Simulation summary

TlSrBr2Cl (Cmcm); r²SCAN+rVV10; quadrupole coupling size (Cl): 1.86 MHz; highest NQR line (Cl): 0.932 MHz
lithium metathioborate (I-42d); r²SCAN; electrons' distance to the next band at their edge: 2.55 eV; holes' least distance to the next band, among the states near their edge: 0.65 eV; hole mass in the lightest direction: 0.43 mₑ; hole mass in the heaviest direction: 0.64 mₑ; distance from the holes' edge to the other spin's: 0.00 eV; holes' distance to the next band at their edge: 0.72 eV
Mo2Co5Ir (Amm2); r²SCAN; shear modulus: 127 GPa; Young's modulus: 324 GPa; Poisson ratio: 0.27; density: 11.6 g/cm³; hydrostatic bulk modulus: 237 GPa; universal anisotropy index: 0.14
MgSb2O6(001)/LaNbO4(110) stack; r²SCAN+rVV10; work of separation: 1.43 J/m²; shortest distance across: 1.94 Å; interface dipole: 2.26 eV